Computed values

Q: What does PBEsol give for ordered ZnGaSnSb2.5As0.5 (space group C2, No. 5)?
A: The cell volume (24 atoms) is 702.1 Å³ and the volume per atom is 29.26 Å³.

Q: What does HSE06 give for Ca3Ga2O6 (space group Pc, No. 7)?
A: The unit cell volume is 651.2 Å³ and the number of atoms in the cell is 44.